With r²SCAN+rVV10 with HSE06 band edges, we obtain for substitutional F on the Te site (FTe) in Mg3SeTe2 (space group Cc) (4a position (0.39, 0.08, 0.14), optimal growth conditions for forming this defect) a formation energy with the Fermi level at midgap of 1.32 eV.
With r²SCAN with HSE06 band edges, we obtain for N on Te's site in Y2O2Te (space group I4/mmm) (in the growth that favours it most) a formation energy with the Fermi level at midgap of 2.15 eV.
Calculations on S on O's site in delafossite CuRhO2 (space group R-3m) (in the growth that favours it most) with r²SCAN with HSE06 band edges yield a formation energy with the Fermi level at midgap of 1.22 eV.
With r²SCAN+rVV10 with HSE06 band edges, we obtain for F on S's site in BaS3 (space group P-421m) (site 4e at 0.18 0.68 0.48, in the growth that favours it most) a formation energy with the Fermi level at midgap of 1.06 eV.
Calculations on a S vacancy (VS) in AgAlP2S6 (space group Fdd2) (16b position, fractional coordinates 0.03, 0.27, 0.66, optimal growth conditions for forming the defect) with r²SCAN with HSE06 band edges (remark: further charges may be stable) yield a formation energy with the Fermi level at midgap of 0.63 eV.
Calculations on substitutional F on the Se site (FSe) in CuGaSeTe (space group Cc) (in the growth regime where the defect forms most readily) with r²SCAN+rVV10 with HSE06 band edges yield a formation energy with the Fermi level at midgap of 1.92 eV.
Calculations on Cr on Cd's site in CaCdSn2Se4 (space group P2/m) (in the growth that favours it most) with r²SCAN+rVV10 with HSE06 band edges (remark: further charges may be stable) yield a formation energy with the Fermi level at midgap of 0.25 eV.
With r²SCAN+rVV10 with HSE06 band edges, we obtain for a Si vacancy (VSi) in InSiTe (space group R-3m) (in the growth regime where the defect forms most readily) (remark: further charges may be stable) a formation energy with the Fermi level at midgap of 1.02 eV.
Calculations on interstitial H (H_i) in CuAu-ordered AlAs2Ga (space group P-4m2) (in the growth regime where the defect forms most readily) with r²SCAN with HSE06 band edges yield a formation energy with the Fermi level at midgap of 2.05 eV.
With r²SCAN with HSE06 band edges, we obtain for the Al self-interstitial (Al_i) in Al3InN4 (space group Cm) (atomic chemical potentials pinned by the products of host decomposition) (remark: further charges may be stable) a formation energy with the Fermi level at midgap of 5.64 eV.
Calculations on substitutional Li on the Ca site (LiCa) in CaSc2O4 (calcium scandate) (space group Cmcm) (in the growth regime where the defect forms most readily) with r²SCAN with HSE06 band edges yield a formation energy with the Fermi level at midgap of 0.65 eV.
With r²SCAN+rVV10 with HSE06 band edges, we obtain for substitutional Tb on the Sr site (TbSr) in P2Sr2Zn (space group Cmc2_1) (4a position (0, 0.03, 0), optimal growth conditions for forming this defect) a formation energy with the Fermi level at midgap of 0.33 eV.
With r²SCAN with HSE06 band edges, we obtain for interstitial V in LaV2O6(IO3) (space group Pbcm) (in equilibrium with the phases into which the crystal would decompose) (remark: further charges may be stable) a formation energy with the Fermi level at midgap of 5.03 eV.
With r²SCAN with HSE06 band edges, we obtain for substitutional S on the F site (SF) in PdF4 (palladium tetrafluoride) (space group Fdd2) (16b site (0.11, 0.09, 0.78), in equilibrium with the compound's decomposition products) (remark: further charges may be stable) a formation energy with the Fermi level at midgap of 7.41 eV.
With r²SCAN with HSE06 band edges, we obtain for P vacancy in SrGe2P2 (space group P42mc) (in the growth that favours it most) a formation energy with the Fermi level at midgap of 1.55 eV.
With r²SCAN+rVV10 with HSE06 band edges, we obtain for substitutional F on the Se site (FSe) in Ga2SbSe4 (space group P4/nnc) (in the growth regime where the defect forms most readily) a formation energy with the Fermi level at midgap of 1.28 eV.